Simulation summary

Q: What does a learned potential, quasi-harmonic to first order, at constant pressure, on a structure that the potential relaxed and DFT didn't give for cubic CeMgRh₂ (Fm3̄m)?
A: The heat capacity at constant pressure at 300 K by a learned potential is 97.2 J/(mol K).

Q: What does a learned potential, quasi-harmonic to first order, at constant pressure, on a structure that the potential relaxed and DFT didn't give for hexagonal Zr₂CSb (P6₃/mmc)?
A: The heat capacity at constant pressure at 300 K by a learned potential is 86.8 J/(mol K).

Task: estimate the a learned potential, quasi-harmonic to first order, at constant pressure, on a structure that the potential relaxed and DFT didn't result for Dy3InN (Pm-3m).
Answer: heat capacity at constant pressure at 300 K by a learned potential 117.0 J/(mol K)

Task: estimate the a learned potential, quasi-harmonic to first order, at constant pressure, on a structure that the potential relaxed and DFT didn't result for trigonal K₄Li₃As₇Te₇O₄₂ (P3).
Answer: heat capacity at constant pressure at 300 K by a learned potential 1090 J/(mol K)

Task: estimate the a learned potential, quasi-harmonic to first order, at constant pressure, on a structure that the potential relaxed and DFT didn't result for Li4Rh7P6 (Im-3m).
Answer: heat capacity at constant pressure at 300 K by a learned potential 374 J/(mol K)

As measured, RbBr (Fm-3m) has a heat capacity of 52.8 J/(mol K) (fcc, 298 K).
Task: estimate the a learned potential, quasi-harmonic to first order, at constant pressure, on a structure that the potential relaxed and DFT didn't result for rock-salt RbBr.
Answer: heat capacity at constant pressure at 300 K by a learned potential 51.4 J/(mol K)

Task: estimate the a learned potential, quasi-harmonic to first order, at constant pressure, on a structure that the potential relaxed and DFT didn't result for cubic Y₃Au₃Sb₄ (I4̄3d).
Answer: heat capacity at constant pressure at 300 K by a learned potential 247 J/(mol K)

Task: estimate the a learned potential, quasi-harmonic to first order, at constant pressure, on a structure that the potential relaxed and DFT didn't result for tetragonal Dy₂Hg₂Sn (P4/mbm).
Answer: heat capacity at constant pressure at 300 K by a learned potential 126.5 J/(mol K)

Q: What does PET-MAD, quasi-harmonic to first order, at constant pressure (on a structure that the potential relaxed and DFT didn't) give for orthorhombic NaHg₂Cd (Cmcm)?
A: The heat capacity at constant pressure at 300 K by a learned potential is 107.2 J/(mol K).

Q: What does a learned potential, quasi-harmonic to first order, at constant pressure, on a structure that the potential relaxed and DFT didn't give for orthorhombic LiNi₂MnO₄ (Cmmm)?
A: The heat capacity at constant pressure at 300 K by a learned potential is 160.0 J/(mol K).

Task: estimate the a learned potential, quasi-harmonic to first order, at constant pressure, on a structure that the potential relaxed and DFT didn't result for triclinic LuCuW₂O₈ (P1̄).
Answer: heat capacity at constant pressure at 300 K by a learned potential 224 J/(mol K)

Q: What does a learned potential, quasi-harmonic to first order, at constant pressure, on a structure that the potential relaxed and DFT didn't give for orthorhombic Mo₂ZnB₂ (Pmmn)?
A: The heat capacity at constant pressure at 300 K by a learned potential is 98.0 J/(mol K).

Task: estimate the a learned potential, quasi-harmonic to first order, at constant pressure, on a structure that the potential relaxed and DFT didn't result for rhombohedral Dy₂Pd₃PbBi (R3m).
Answer: heat capacity at constant pressure at 300 K by a learned potential 175.7 J/(mol K)

Task: estimate the a learned potential, quasi-harmonic to first order, at constant pressure, on a structure that the potential relaxed and DFT didn't result for orthorhombic MgFeB₂ (Pnma).
Answer: heat capacity at constant pressure at 300 K by a learned potential 74.4 J/(mol K)

Q: What does a learned potential, quasi-harmonic to first order, at constant pressure, on a structure that the potential relaxed and DFT didn't give for monoclinic Tm₂Cd₆Zn (C2/m)?
A: The heat capacity at constant pressure at 300 K by a learned potential is 228.6 J/(mol K).

Task: estimate the a learned potential, quasi-harmonic to first order, at constant pressure, on a structure that the potential relaxed and DFT didn't result for orthorhombic Ba₂Pb (Pnma).
Answer: heat capacity at constant pressure at 300 K by a learned potential 75.0 J/(mol K)

Q: What does a learned potential, quasi-harmonic to first order, at constant pressure, on a structure that the potential relaxed and DFT didn't give for orthorhombic SrTcB₄ (Pbam)?
A: The heat capacity at constant pressure at 300 K by a learned potential is 101.4 J/(mol K).

Task: estimate the a learned potential, quasi-harmonic to first order, at constant pressure, on a structure that the potential relaxed and DFT didn't result for cubic RhIrAs (F4̄3m).
Answer: heat capacity at constant pressure at 300 K by a learned potential 70.8 J/(mol K)

Q: What does PET-OMAD, quasi-harmonic to first order, at constant pressure (on a structure that the potential relaxed and DFT didn't) give for ZrPtSn (F-43m)?
A: The heat capacity at constant pressure at 300 K by a learned potential is 72.6 J/(mol K).

Q: What does a learned potential, quasi-harmonic to first order, at constant pressure, on a structure that the potential relaxed and DFT didn't give for orthorhombic LuZrCo₂Si₆ (Amm2)?
A: The heat capacity at constant pressure at 300 K by a learned potential is 217 J/(mol K).

Task: estimate the a learned potential, quasi-harmonic to first order, at constant pressure, on a structure that the potential relaxed and DFT didn't result for orthorhombic Tm₃Zn₁₁ (Immm).
Answer: heat capacity at constant pressure at 300 K by a learned potential 346 J/(mol K)

Q: What does a learned potential, quasi-harmonic to first order, at constant pressure, on a structure that the potential relaxed and DFT didn't give for ZnFe2Te4O12 (I-42d)?
A: The heat capacity at constant pressure at 300 K by a learned potential is 365 J/(mol K).

Task: estimate the PET-OMAD, quasi-harmonic to first order, at constant pressure (on a structure that the potential relaxed and DFT didn't) result for CaAuAs (P-62m).
Answer: heat capacity at constant pressure at 300 K by a learned potential 76.2 J/(mol K)

Q: What does a learned potential, quasi-harmonic to first order, at constant pressure, on a structure that the potential relaxed and DFT didn't give for Mg2Ir5SiB2 (P4/mbm)?
A: The heat capacity at constant pressure at 300 K by a learned potential is 216 J/(mol K).